Computed values

When UPb3Tl2Te6 (space group C2/m, monoclinic) is calculated with r²SCAN+rVV10, the ΔE$_{hull}$ is 17 meV per atom, the crystal binding energy relative to isolated atoms is 3.50 eV per atom, the ρ is 8.04 g/cm3 and the formation energy per atom including spin-orbit coupling is -0.514 eV per atom. We ran r²SCAN+rVV10 on Na$_2$Al$_2$TeS$_3$ (space group C2) and found that its ΔE$_{hull}$ is 17 meV per atom, its crystal binding energy relative to isolated atoms is 3.94 eV per atom, its ρ is 2.75 g/cm3 and its formation energy per atom including spin-orbit coupling is -1.248 eV per atom. When C$_{22}$H$_{16}$O (space group P$\bar{1}$) is calculated with r²SCAN+rVV10, the ΔE$_{hull}$ is 172 meV per atom, the crystal binding energy relative to isolated atoms is 5.41 eV per atom and the ρ is 1.37 g/cm3. When FrSc$_5$Se$_8$ (space group C2/m) is calculated with r²SCAN+rVV10, the ΔE$_{hull}$ is 0.0 meV per atom, the ρ is 4.95 g/cm3 and the formation energy per atom including spin-orbit coupling is -1.971 eV per atom. When MoSe$_6$ICl$_6$ (space group P$\bar{1}$) is calculated with r²SCAN+U+rVV10, the ΔE$_{hull}$ is 47 meV per atom, the ρ is 3.94 g/cm3 and the formation energy per atom including spin-orbit coupling is -0.451 eV per atom. We ran DFT-r2SCAN on scheelite-type NaTcO$_4$ and found that its ΔE$_{hull}$ is 0.0 meV per atom, its crystal binding energy relative to isolated atoms is 4.89 eV per atom and its ρ is 3.74 g/cm3. We ran r²SCAN+U on Ba2SrFe2O6 (space group I4/mmm) and found that its ΔE$_{hull}$ is 0.0 meV per atom and its ρ is 5.78 g/cm3. We ran r²SCAN+rVV10 on Bi3ScS6 (space group P21/m) and found that its ΔE$_{hull}$ is 84 meV per atom, its crystal binding energy relative to isolated atoms is 3.84 eV per atom, its ρ is 5.95 g/cm3 and its formation energy per atom including spin-orbit coupling is -0.720 eV per atom.